formula  symmetry  system  theory  remark  result
Ir$_{3}$RhSi$_{4}$Y$_{2}$  P$\bar{4}$m2  -  DFT (r2SCAN)  -  Y 4d partial density of states at the Fermi level per eV per Y atom 0.59; Rh 4d partial density of states at the Fermi level per eV per Rh atom 0.33; Ir 5d partial density of states at the Fermi level per eV per Ir atom 0.31; Si 3p partial density of states at the Fermi level per eV per Si atom 0.20
Co$_{2}$Si$_{2}$Zr  I4/mmm  -1% strain applied along the [100] axis  DFT (PBEsol)  -  mean density of states in a window of roughly ±0.2 eV centred on E$_{F}$ 0.502 states/eV per atom; elastic strain energy 0.998 meV per atom; uniaxial normal stress (compression negative) -2.564 GPa
Cu3Au-type Cu$_{3}$Pt  -  at a temperature of 600 K  DFT (r2SCAN)  -  100 × F$_{cubic}$/F$_{harmonic}$ at classical thermal displacements 27; percentage share of four-phonon interactions in the scattering of heat-conducting phonons 15; percentage contribution of tunneling to thermal conductivity 6
C$_{26}$H$_{24}$N$_{6}$O$_{8}$  P$\bar{1}$  -  r²SCAN+rVV10  -  n(C 2p) per atom summed over filled states 2.7; barycentre of the filled part of the C 2p band referenced to the valence band edge E$_{v}$ -4.88 eV; n(H 1s) per atom summed over filled states 0.7; barycentre of the filled part of the H 1s band referenced to the valence band edge E$_{v}$ -5.91 eV; n(O 2p) per atom summed over filled states 4.5; barycentre of the filled part of the O 2p band referenced to the valence band edge E$_{v}$ -2.83 eV
CsCl-type TbZn(110) on an orthorhombic Bi$_{2}$S$_{3}$(100) substrate  -  -  r²SCAN+rVV10 with HSE06 band edges  this method failed a lab check: a barrier's change between two metals on one substrate; 4f levels left out  n-type SBH -0.161 eV; p-type SBH 1.79 eV
Ge$_{2}$IrPt  Pmc2$_{1}$  -  DFT (r2SCAN)  -  n(Ir 5d) per atom summed over filled states 8.1; occupied Ir 5d band center relative to the Fermi level -3.28 eV; n(Pt 5d) per atom summed over filled states 8.9; occupied Pt 5d band center relative to the Fermi level -4.11 eV; n(Ge 4s) per atom summed over filled states 1.4; occupied Ge 4s band center relative to the Fermi level -9.46 eV
AuBiC$_{2}$Ti$_{4}$  P$\bar{6}$m2  -  DFT (r2SCAN)  -  Drude plasma energy ħΩ_p 3.41 eV; √⟨v_F²⟩ 3.28 ×10⁵ m/s; product of resistivity and mean free path 15.4 ×10⁻¹⁶ Ω m²; lowest Drude plasma frequency 2.85 eV; highest plasma frequency ω$_{p}$ in any direction 3.65 eV; resistivity scaling figure of merit ρλ for the best axis 13.8 ×10⁻¹⁶ Ω m²
C$_{2}$MgSiTi$_{4}$  P$\bar{6}$m2  -  DFT (PBEsol)  -  theoretical bandgap energy 0.00 eV
GePt  C2/m  -  DFT (r2SCAN)  -  average atomic basin volume of platinum from Bader analysis 19.9 Å3; average atomic basin volume of germanium from Bader analysis 14.1 Å3
C$_{2}$SeZr$_{4}$  R$\bar{3}$m  -  DFT (r2SCAN)  -  shortest Zr–C bond length 2.30 angstrom; shortest Zr–Se bond length 2.80 angstrom
cubic Fe(111)/cubic CaF$_{2}$(111)  -  -  r²SCAN+rVV10  this method failed a lab check: work of separation  interfacial work of separation 1.15 J/m²
ordered Mg$_{0.5}$Cd$_{0.5}$SiAs$_{2}$  I$\bar{4}$  C$_{As}$, growth conditions most conducive to defect formation  r²SCAN with HSE06 band edges  -  E$_{form}$ at the VBM (q = 0) 3.03 eV; E$_{form}$ at the VBM (q = -1) 3.06 eV
Ba$_{2}$GaMoO$_{6}$  I4/mmm  -  r²SCAN+U  -  largest magnetic moment from the spin density integrated over an atomic sphere 0.52 μ_B
Sb$_{2}$ScZr$_{2}$  P4/mbm  -  DFT (r2SCAN)  -  stiffness coefficient c$_{11}$ 157 GPa; stiffness coefficient c$_{12}$ 74.9 GPa; stiffness coefficient c$_{13}$ 66.4 GPa; stiffness coefficient c$_{33}$ 172 GPa; stiffness coefficient c$_{44}$ 77.4 GPa; stiffness coefficient c$_{66}$ 63.1 GPa
C$_{4}$Nb$_{2}$TiW  P3m1  -  hybrid DFT (HSE06)  -  mean density of states in a window of roughly ±0.2 eV centred on E$_{F}$ 0.363 states/eV per atom
C$_{7}$H$_{6}$CuMo$_{2}$N$_{4}$O$_{7}$  P$\bar{1}$  -  r²SCAN+rVV10  -  stiffness coefficient c$_{44}$ 17.4 GPa; stiffness coefficient c$_{55}$ 36.8 GPa; stiffness coefficient c$_{66}$ 20.5 GPa; stiffness coefficient c$_{14}$ -3.2 GPa; stiffness coefficient c$_{15}$ -18.0 GPa; stiffness coefficient c$_{16}$ 4.7 GPa
AgAuS$_{4}$  P2/c  at a temperature of 300 K  DFT (r2SCAN)  -  frequency at 50% cumulative lattice thermal conductivity 29 cm⁻¹; frequency at 90% cumulative lattice thermal conductivity 87 cm⁻¹
FeO$_{6}$SbZn$_{2}$  R3  -  r²SCAN+U  -  mean vibrational wavenumber of the Zn sublattice 175 cm⁻¹; mean vibrational wavenumber of the Fe sublattice 242 cm⁻¹; mean vibrational wavenumber of the Sb sublattice 239 cm⁻¹; mean vibrational wavenumber of the O sublattice 446 cm⁻¹
La5RhSe4  I4/mmm  -  r²SCAN+rVV10  -  n(La 5d) per atom summed over filled states 2.0; occupied La 5d band center relative to the Fermi level -3.03 eV; n(La 4f) per atom summed over filled states 0.2; occupied La 4f band center relative to the Fermi level -2.37 eV; n(Rh 4d) per atom summed over filled states 8.3; occupied Rh 4d band center relative to the Fermi level -2.56 eV
C10H10N4O2  P-1  -  r²SCAN+rVV10  -  theoretical bandgap energy 2.48 eV
ScPd2Si2  I4/mmm  -  DFT (r2SCAN)  metallic, and in good metals electrons carry most of the heat  B/G 3.18; longitudinal sound velocity v$_{L}$ 5.67 km s⁻¹; transverse speed of sound 2.67 km s⁻¹; mean acoustic wave velocity 3.00 km s⁻¹; θ$_{D}$ 355 K; κ$_{ph}$,min 0.96 W/m-K
HfZrSb  C2/c  -  hybrid DFT (HSE06)  -  theoretical bandgap energy 0.00 eV
AsCs$_{3}$S$_{11}$Ta$_{2}$  P2$_{1}$/c  -  r²SCAN+rVV10 shifted to the HSE06 gap  -  direct absorption onset at α = 1 μm⁻¹ 2.83 eV; theoretical onset energy in excess of the band gap E$_{g}$ 0.08 eV; direct absorption onset at α = 10 μm⁻¹ 3.15 eV; direct-transition absorption coefficient α(589 nm) 0.00 per μm; ideal solar conversion efficiency of a 0.5 micron thick PV cell without phonon-assisted absorption 6.4 %
triclinic GaPSeS3  P1, #1  native selenium interstitial (Se_{i})  r²SCAN with HSE06 band edges  further charges may be stable  zero-phonon line energy E$_{ZPL}$ for capture of an electron by the defect with charge +2 2.36 eV; structural relaxation energy after a defect of charge +2 captures an electron 1.07 eV; average phonon energy for electron capture in charge state +2 21 meV; classical NMP barrier (e⁻ capture, initial charge state +2) 0.39 eV; photoluminescence peak energy for radiative recombination of a conduction-band electron with the defect in charge state +2 1.29 eV; full width at half maximum of the emission band at 300 K for electron capture at charge +2 0.57 eV
Au$_{2}$BiZn  P2$_{1}$/m  -  DFT (r2SCAN)  -  EFG V$_{zz}$ (Zn) 2.98 ×10²¹ V/m²; EFG asymmetry (Zn) 0.93; size of the Zn NMR quadrupolar coupling C$_{Q}$ 8.78 MHz; max. NQR freq. (Zn) 2.35 MHz; EFG V$_{zz}$ (Bi) 17.8 ×10²¹ V/m²; EFG asymmetry (Bi) 0.26
Nd$_{4}$Ni$_{3}$O$_{8}$  I4/mmm  -  hybrid DFT (HSE06)  4f levels left out  theoretical E$_{g}$^dir 1.84 eV
inverse perovskite Ca$_{3}$OSn  -  -3% strain applied along the [111] axis  DFT (r2SCAN)  without LO-TO splitting  highest optical phonon frequency at Γ 315 cm⁻¹
CuInPdZr  P4/nmm  -  DFT (PBEsol)  doubtful  energy relative to the F$\bar{4}$3m ordering 2.876 meV per atom
MoTe$_{2}$  C2/m  -  r²SCAN+rVV10  -  n(Mo 4d) per atom summed over filled states 5.4; occupied Mo 4d band center relative to the Fermi level -2.64 eV; n(Te 5s) per atom summed over filled states 1.8; occupied Te 5s band center relative to the Fermi level -11.48 eV; n(Te 5p) per atom summed over filled states 4.1; occupied Te 5p band center relative to the Fermi level -3.19 eV
CuGa2Te3I  Cm  -  r²SCAN+rVV10  -  effective mass of electrons 0.33 m₀
alpha-CdSO4  Pmn21  -  DFT (r2SCAN)  -  B/G 2.36; longitudinal sound velocity v$_{L}$ 4.78 km s⁻¹; transverse speed of sound 2.49 km s⁻¹; mean acoustic wave velocity 2.78 km s⁻¹; θ$_{D}$ 360 K; κ$_{ph}$,min 1.0 W/m-K
LiO$_{6}$RuSr$_{3}$  R$\bar{3}$c  (11$\bar{2}$0) surface plane, terminated by 2 Sr over 2 O, from the bulk band edges  hybrid DFT (HSE06)  -  surface IP 4.14 eV